Computed values

We ran DFT-PBEsol on KSbTe2 [R-3m, rhombohedral] and found that its formation energy is -0.51 eV/atom. When Sn3PbTe4 [Pm-3m, cubic] (at 1.5 GPa) is calculated with DFT-HSE06 (remark: doubtful: the gap is so narrow that the bands may be crossed or inverted), the calculated smallest direct gap is 0.029 eV. We ran DFT-HSE06 on Li on Ca's site in Ca2BiGaO6 [P21/c] and found that its transition level above valence band (+3/-1) is 1.00 eV and its transition level below conduction band (+3/-1) is 1.75 eV. We ran DFT-HSE06 on the P_C–O_i pair in 4H-carborundum [P63mc, hexagonal] (remark: P_C–O_i(+1) is lower with its parts further apart) and found that its binding energy (positive if they attract) (Fermi level at the valence band's top) is -0.51 eV and its binding energy (positive if they attract) (Fermi level at mid-gap) is -0.14 eV. When Rb5Np2F12 [P-1, triclinic] is calculated with r2SCAN+U, the sizes of spin moments (with spin-orbit coupling, Np) is 2.88 μB and the net spin moment (with spin-orbit coupling) is 6.74 μB per formula unit. We ran r2SCAN+rVV10 on chalcopyrite silver gallium ditelluride and found that its hole mass (in the ab plane) is 0.52 m_e and its hole mass (along c) is 0.26 m_e. We ran DFT-r2SCAN on SrGa2Al2 [I4/mmm, tetragonal] and found that its interband ε2 (0.5 eV) is 35, its interband ε2 (0.75 eV) is 19, its interband ε2 (1 eV) is 24, its interband ε2 (1.25 eV) is 21, its interband ε2 (1.5 eV) is 26 and its interband ε2 (2 eV) is 24. We ran rVV10 on ZrRuBr6 [P31m, trigonal] (on the lattice of ZrRuI6) and found that its lowest optical phonon at the zone centre (negative if imaginary) is 10.75 cm⁻¹.